Calculated properties

YNbNi (Pmmn)
functional: r2SCAN
CIE 1976 lightness: 81
CIE a*: -1
b* value: 5
CIELAB chroma: 6

copper scandium hafnium selenide CuScHfSe4 (Imma, orthorhombic)
functional: r2SCAN
C44: 37.2 GPa
C55: 38.0 GPa
C66: 22.9 GPa

intermetallic Mg2NbIr (F-43m, cubic)
functional: r2SCAN
E above hull: 63 meV/atom
cohesive energy: 4.58 eV atom⁻¹
crystallographic density Dx: 8.47 g/cc
ΔHf (incl. SOC): -0.332 eV atom⁻¹

palladium selenide PdSe (P4_2/m, tetragonal), conduction-band electrons
functional: HSE06+SOC
(S²σ/τ)_max at T = 300 K: 2.7 ×10¹⁰ W/(m K² s)
(S²σ/τ)_max at T = 600 K: 7.0 ×10¹⁰ W/(m K² s)
(S²σ/τ)_max at T = 900 K: 18 ×10¹⁰ W/(m K² s)

(011)-oriented intermetallic Ba2RhPdIn6 surface (Immm, orthorhombic), outermost layer half a layer of Pd, subsurface Ba
functional: r2SCAN
mean in-plane tensile surface stress: 0.7 N/m

zirconium hafnium carbide ZrHf3C4 (Pmmm, orthorhombic)
functional: r2SCAN
mean atomic volume: 12.6 Å³ per atom

Sn2TeS (Pmc2_1, orthorhombic)
functional: r2SCAN
r²SCAN energy gap without spin-orbit interaction: 0.34 eV

intermetallic EuPtCd (Pnma, orthorhombic)
functional: r2SCAN
DOS at EF with SOC: 0.85 per eV per atom

lithium barium vanadium fluoride LiBaVF6 (C2, monoclinic)
functional: r²SCAN+U
E above hull: 23 meV/atom
crystallographic density Dx: 3.85 g/cc

(010)-oriented intermetallic La4NiSn8 surface (Pmm2, orthorhombic), outermost layer half a layer of La2Sn4, subsurface La2NiSn4
functional: r2SCAN
surface energy averaged over both terminations: 0.93 J m-2
average isotropic surface stress (positive = tensile): 0.2 N/m

rubidium magnesium bromide Rb2Mg3Br8 (C2/m, monoclinic)
functional: r²SCAN+rVV10
mean atomic volume: 32.5 Å³ per atom

intermetallic HfIr (Pmma, orthorhombic)
functional: AM05
lowest zone-center optical phonon frequency (negative if imaginary): 46.88 cm^-1

NaOH (Pbcm, orthorhombic)
functional: r2SCAN
crystallographic density Dx: 2.34 g/cc
E_compound − E_competing phases: -135 meV/atom
cohesive energy: 3.52 eV atom⁻¹
observed: NaOH (Cmcm): density 2.03 g/cm³, cohesive energy 999.75 kJ/mol (298 K)

intermetallic Ag3Ga8 (Pm-3m, cubic)
functional: r2SCAN
mean net atomic charge of Ag from Bader analysis: -0.47 e
mean net atomic charge of Ga from Bader analysis: 0.18 e

WBaTeO5F2 (P2_1/c, monoclinic), F vacancy (V_F), site 4e at 0.42 0.03 0.6
functional: r²SCAN with HSE06 band edges
remark: further charges may be stable
ZPL position for hole capture by a center of charge 0: 3.35 eV
Franck–Condon shift for hole capture at charge 0: 1.03 eV
⟨ħω⟩ (h⁺ capture, initial q = 0): 75 meV
crossing-point barrier for nonradiative multiphonon hole capture by the center in charge state 0: 1.31 eV
emission maximum assuming radiative hole capture by a center of charge 0: 2.32 eV
photoluminescence linewidth at 300 K for recombination of a valence-band hole with the defect in charge state 0: 0.69 eV

intermetallic LaPtZn (P6_3/mmc, hexagonal)
functional: PBEsol
unscreened plasma energy averaged over polarisation directions: 4.987 eV
ħω_p,ab: 5.149 eV
unscreened plasma frequency along c: 4.647 eV
mean ρ0 × λ over crystal directions: 11.85 10⁻¹⁶ Ω m²
basal-plane ρλ: 11.22 10⁻¹⁶ Ω m²
c-axis resistivity scaling figure of merit (ρ0λ): 13.32 10⁻¹⁶ Ω m²

Pd6CuSb (C2/m)
functional: r2SCAN
mean net atomic charge of Pd from Bader analysis: -0.16 e
mean net atomic charge of Cu from Bader analysis: 0.27 e
mean net atomic charge of Sb from Bader analysis: 0.69 e

PdSnTe3 (P21/m)
functional: r²SCAN+rVV10
centre of gravity of the occupied Te 5s states with respect to the Fermi energy: -11.60 eV
Te 5p electron count per atom (filled states): 4.2
centre of gravity of the occupied Te 5p states with respect to the Fermi energy: -3.17 eV

InAlO3 (P63/mmc)
functional: PBEsol
bulk modulus B0: 197 GPa

copper gallium silicide Cu6GaSi (P-6m2, hexagonal)
functional: r2SCAN
remark: metallic, and in good metals electrons carry most of the heat
K/μ: 2.77
compressional wave velocity: 5.27 km/s
sound velocity vT (shear mode): 2.60 km/s
mean sound velocity vm: 2.92 km/s
ΘD: 381 K
theoretical minimum κL: 1.1 W/m-K

intermetallic Pd2Pt6Al (P4_2/mnm, tetragonal)
functional: r2SCAN
real part ε1 of the complex permittivity for 633 nm light: -17
ε2 at 633 nm: 21

C16H22F4I2N2 (P-1)
functional: r²SCAN+rVV10
EFG tensor eigenvalue Vzz for N: -8.63 ×10²¹ V/m²
quadrupole asymmetry parameter for nitrogen: 0.18
magnitude of the N quadrupole coupling constant: 4.27 MHz
maximum nitrogen nuclear quadrupole resonance (NQR) frequency: 3.39 MHz
EFG tensor eigenvalue Vzz for I: 131 ×10²¹ V/m²
quadrupole asymmetry parameter for iodine: 0.11

intermetallic Pt2Cu (Pnma, orthorhombic)
functional: r2SCAN
real part ε1 of the complex permittivity for 633 nm light: -16
ε2 at 633 nm: 19

intermetallic Fe5Pt4Pd (Pmmm, orthorhombic)
functional: PBEsol
mean atomic volume: 13.4 Å³ per atom